Computed values

formula  symmetry  system  theory  result
NbTa₂P₃  R32  -  PBEsol  elastic constant C33 436.1 GPa; elastic constant C44 209.8 GPa; Poisson's ratio (Hill average) 0.244; longitudinal speed of sound in a polycrystal 6.266 km/s; transverse speed of sound in a polycrystal 3.648 km/s; elastic Debye temperature 483.1 K
ordered Zr₁.₅Ti₀.₅CGa  P3m1  in the Zr₃TiC₂Sn₂ lattice  PBEsol  elastic constant C33 182.2 GPa; elastic constant C44 70.65 GPa; Poisson's ratio (Hill average) 0.180; longitudinal speed of sound in a polycrystal 5.959 km/s; transverse speed of sound in a polycrystal 3.722 km/s; elastic Debye temperature 476.4 K
MoTa₂V₃C₆  P4mm  -  PBEsol  elastic constant C33 671.1 GPa; elastic constant C44 167.0 GPa; Poisson's ratio (Hill average) 0.231; longitudinal speed of sound in a polycrystal 7.970 km/s; transverse speed of sound in a polycrystal 4.716 km/s; elastic Debye temperature 725.4 K
InHgCsCl₆  P312  -  HSE06  elastic constant C33 19.97 GPa; elastic constant C44 5.28 GPa; Poisson's ratio (Hill average) 0.387; longitudinal speed of sound in a polycrystal 2.657 km/s; transverse speed of sound in a polycrystal 1.140 km/s; elastic Debye temperature 117.4 K
Ta2AlC MAX phase  P63/mmc  -  RPBE  elastic constant C33 317 GPa; elastic constant C44 146 GPa; elastic constant C66 109 GPa
Pt₅ScSb  P4/mmm  -  PBEsol  elastic constant C33 263.4 GPa; elastic constant C44 90.17 GPa; Poisson's ratio (Hill average) 0.329; longitudinal speed of sound in a polycrystal 4.356 km/s; transverse speed of sound in a polycrystal 2.200 km/s; elastic Debye temperature 285.7 K
Hg₃Mg₃S₄Se₂  P3m1  -  PBEsol  elastic constant C33 82.85 GPa; elastic constant C44 12.99 GPa; Poisson's ratio (Hill average) 0.372; longitudinal speed of sound in a polycrystal 3.774 km/s; transverse speed of sound in a polycrystal 1.703 km/s; elastic Debye temperature 195.1 K
ordered Cs₀.₅K₀.₅RbTe  P-3m1  -  vdW-DF  elastic constant C33 17.66 GPa; elastic constant C44 8.07 GPa; Poisson's ratio (Hill average) 0.311; longitudinal speed of sound in a polycrystal 2.546 km/s; transverse speed of sound in a polycrystal 1.332 km/s; elastic Debye temperature 124.8 K
BaB6  Pm-3m  -  HSE06  elastic constant C33 406 GPa; elastic constant C44 113 GPa; elastic constant C66 113 GPa
AlZr₂Sc  P4/mmm  -  HSE06  elastic constant C33 133.2 GPa; elastic constant C44 62.38 GPa; Poisson's ratio (Hill average) 0.287
eta-Ni₂Ti₄O  -  -  HSE06+D3  elastic constant C33 363 GPa; elastic constant C44 128 GPa; elastic constant C66 128 GPa
Ti2Au2AlIn  P-4m2  -  HSE06  elastic constant C33 179.6 GPa; elastic constant C44 69.78 GPa; Poisson's ratio (Hill average) 0.308; longitudinal speed of sound in a polycrystal 4.744 km/s; transverse speed of sound in a polycrystal 2.501 km/s; elastic Debye temperature 309.2 K
Sn₂Ni₅  P4/mmm  -  PBEsol  elastic constant C33 208.2 GPa; elastic constant C44 84.32 GPa; Poisson's ratio (Hill average) 0.347; longitudinal speed of sound in a polycrystal 5.054 km/s; transverse speed of sound in a polycrystal 2.446 km/s; elastic Debye temperature 341.5 K
Pt₄Ru  I4/m  -  PBEsol  elastic constant C33 428.0 GPa; elastic constant C44 147.6 GPa; Poisson's ratio (Hill average) 0.321; longitudinal speed of sound in a polycrystal 4.825 km/s; transverse speed of sound in a polycrystal 2.478 km/s; elastic Debye temperature 337.6 K
AuCuCa₂N  P4/mmm  -  PBEsol  elastic constant C33 201.6 GPa; elastic constant C44 36.21 GPa; Drude plasma energy (mean over directions) 4.368 eV; Drude plasma energy (along c) 5.719 eV; resistivity times mean free path, ρλ (mean over directions) 15.32 10⁻¹⁶ Ω m²; resistivity times mean free path, ρλ (in the basal plane) 22.26 10⁻¹⁶ Ω m²